Calculated properties

crystal	symmetry	functional	frequency of ²⁰⁹Bi's highest NQR line [MHz]
tetragonal Bi₂YO₄I	P4/mmm, tetragonal	r2SCAN+rVV10	36.15
Bi2GeTe4	R-3m	r2SCAN+rVV10	3.69